At the BEEF-vdW level, triclinic C10H8BCl2N2 (P-1) shows a cell volume of 565.9 Å³ and a number of formula units Z of 2.
According to PBE, BaCu (P63/mmc) has a cell volume (8 atoms) of 288.3 Å³.
According to PET-OMat-S (machine-learned potential), rhombohedral Al5P3NSb (R3m) has a cell volume (hexagonal axes) of 604.6 Å³ and a number of atoms in the cell of 30.
According to PET-MAD-S 1.6 (machine-learned potential), tetragonal TaIr2Cu (I4/mmm) has a cell volume (8 atoms) of 116.7 Å³.
At the PBEsol level, tetragonal Zr2TaC3 (I4/mmm) shows a cell volume (12 atoms) of 144.9 Å³.
According to PBE, rocksalt NaH has a cell volume of 112.8 Å³ and a number of formula units Z of 4.
According to PET-MAD-S 1.6 (machine-learned potential), A7 Sb has a cell volume (hexagonal axes, 6 atoms) of 190.1 Å³.
According to r²SCAN, tetragonal YCu4Al2 (I4/mmm) has a cell volume (Z = 2) of 206.2 Å³ and a volume per atom of 14.73 Å³.
At the r2SCAN+rVV10 level, orthorhombic Cs2BeCl4 (Pnma) shows a cell volume (Z = 4) of 836.1 Å³ and a volume per atom of 29.86 Å³.
At the HSE06+D3 level, hexagonal Pd2Ge (P-62m) shows a cell volume of 127.9 Å³ and a number of formula units Z of 3.
At the r²SCAN level, tetragonal Th2Hg (I4/mcm) shows a cell volume (Z = 4) of 355.4 Å³.
At the r²SCAN level, YCo2Ag (P4/mmm) (remark: doubtful: it relaxed to a cell whose proportions differ from the given one's by over 8%) shows a cell volume (4 atoms) of 66.89 Å³.
At the sX-LDA level, tetragonal RbMg4P2As (P4/mmm) shows a cell volume (8 atoms) of 187.6 Å³.
At the r²SCAN level, Sc6Au2ON (Fm-3m) shows a cell volume of 666.4 Å³, a number of formula units Z of 4 and a volume per atom of 16.66 Å³.
According to r2SCAN+U, monoclinic Li2NiTiO4 (P2/m) has a cell volume (8 atoms) of 71.76 Å³ and a volume per atom of 8.970 Å³.
At the PBE+U level, tetragonal CoZnRhO4 (P4_122) shows a cell volume of 313.9 Å³ and a number of atoms in the cell of 28.
At the PBE level, GaAs shows a cell volume of 191.9 Å³ and a number of atoms in the cell of 8.
According to r²SCAN, tetragonal SnGeO4 (I-4) has a cell volume of 224.4 Å³, a number of atoms in the cell of 12 and a volume per atom of 18.70 Å³.
According to r²SCAN, hexagonal YCo6Sn6 (P6/mmm) has a cell volume (Z = 1) of 217.9 Å³.
At the r²SCAN level, NbPdGe (I4/mmm) shows a cell volume (12 atoms) of 192.1 Å³.
At the PBEsol level, ZrPd4Zn5 (P4/mmm) shows a cell volume (Z = 1) of 144.9 Å³.
According to rVV10, monoclinic C2H6Hg (P2_1/c) has a cell volume (Z = 2) of 192.9 Å³.
According to SevenNet-l3i5 (machine-learned potential), Sn4N5 (C2/m) has a cell volume (18 atoms) of 249.6 Å³ and a volume per atom of 13.87 Å³.
According to r²SCAN, tetragonal SrCuSeF (P4/nmm) has a cell volume (8 atoms) of 145.4 Å³.
At the r²SCAN level, hexagonal W2MoN3 (P-6m2) shows a cell volume of 61.42 Å³ and a number of atoms in the cell of 6.
According to PBEsol, hexagonal Pr23Os7Tl4 (P6_3mc) has a cell volume (Z = 2) of 1926 Å³.
According to PET-OMat-S+D3(BJ) (machine-learned potential), orthorhombic Ba4Au2BiP (Pmmm) has a cell volume (Z = 1) of 260.5 Å³.
At the HISS level, rhombohedral ScInO (R-3m) shows a cell volume (hexagonal axes, Z = 6) of 315.5 Å³ and a volume per atom of 17.53 Å³.
According to PBE, TbNiSi2 (Cmcm) has a cell volume (Z = 4) of 263.0 Å³ and a volume per atom of 16.44 Å³.
At the r2SCAN+rVV10 level, orthorhombic SrAu2GaSn (Imm2) shows a cell volume (10 atoms) of 226.9 Å³ and a volume per atom of 22.69 Å³.
According to rev-vdW-DF2, In2Al2Ga2Te5Se (Cm) has a cell volume of 759.3 Å³ and a number of formula units Z of 2.
According to PET-MAD-S 1.6+D3(BJ) (machine-learned potential), Zn2SeTe (P3m1) has a cell volume of 100.6 Å³, a number of formula units Z of 1 and a volume per atom of 25.16 Å³.